Computed values

An O monovacancy (V(O)) in Zr2ON2 (P1) (site 1a at 0.52 0.06 0.84) was studied in DD-RSH-CAM (remark: further charges may be stable), where its (2+/1+) charge transition level above the VBM equals 1.75 eV, its (2+/1+) charge transition level below the CBM equals 1.19 eV, its (1+/0) charge transition level above the VBM equals 2.25 eV and its (1+/0) charge transition level below the CBM equals 0.69 eV.
Ni3ZnC (Pm-3m) was studied in r2SCAN meta-GGA, where its bulk modulus equals 214 GPa.
spinel ZnGa2O4 (Fd-3m) (+0.8% uniaxial strain along [001]) was studied in HSE06 hybrid DFT, where its theoretical Eg (direct) equals 4.524 eV, its elastic strain energy equals 0.276 meV/atom and its longitudinal stress in uniaxial tension (+) or compression (−) equals 1.224 GPa.
CuPd2O5 (C2/c) was studied in r2SCAN meta-GGA, where its elastic constant C44 equals 37.0 GPa, its elastic constant C55 equals 82.3 GPa, its elastic constant C66 equals 103 GPa, its elastic constant C15 equals -14.2 GPa, its elastic constant C25 equals -19.0 GPa and its elastic constant C35 equals -29.8 GPa.
The (0001) surface of Hf5ZnSb3 (P63/mcm) was studied in r2SCAN meta-GGA, where its work function equals 3.46 eV.
A random mixed crystal of Mg0.886Hg0.114Te (F-43m) was studied in r2SCAN+rVV10, where its heat of mixing equals 4.2 meV/atom, its solid-solution interaction parameter W equals 0.083 eV per shared site, its density equals 4.26 g/cm3 and its relative volume of mixing ΔV_mix/V_Vegard equals -0.1 %.
Y2Cu2Ga3 (Cmcm) was studied in r2SCAN meta-GGA, where its 4d-projected local density of states at the Fermi level per eV per yttrium atom equals 0.80, its 3d-projected local density of states at the Fermi level per eV per copper atom equals 0.19, its 4s-projected local density of states at the Fermi level per eV per gallium atom equals 0.027 and its 4p-projected local density of states at the Fermi level per eV per gallium atom equals 0.53.
Within r2SCAN meta-GGA, MgInRhO4 (P4122) (at 600 K) is found to have a 3rd-order/2nd-order force ratio in percent for thermal displacements with classical statistics of 22, a Γ_4ph as a percentage of Γ_total for heat-carrying phonons of 6 and an off-diagonal contribution to lattice thermal conductivity in percent of 5.
La4Pt3Ag (Pmm2) was studied in r2SCAN meta-GGA, where its elastic constant C44 equals 28.9 GPa, its elastic constant C55 equals 11.6 GPa and its elastic constant C66 equals 24.6 GPa.
Within HSE06 hybrid DFT, SrPdP (I41md) is found to have a mean density of states in a window of roughly ±0.2 eV centred on EF of 0.354 states/eV per atom.
Within r2SCAN meta-GGA, half-Heusler NbCoSb is found to have a Curie temperature (Tc) of 237 K, a mean-field critical temperature of 277 K, a paramagnetic Curie temperature θp of 277 K and a spin-wave bandwidth of 189 meV.
Tb4CoCd (F-43m) was studied in r2SCAN meta-GGA, where its SC gap with 4f magnetism ignored equals 0.097 meV, its London penetration depth λL without 4f magnetic moments equals 130 nm, its ξ (no 4f moments) equals 330 nm, its renormalized Sommerfeld coefficient γ0(1 + λep) equals 14 mJ/(K² mol of formula units), its spin-summed density of states at the Fermi energy equals 0.66 per eV per atom and its ħΩ_p equals 1.9 eV.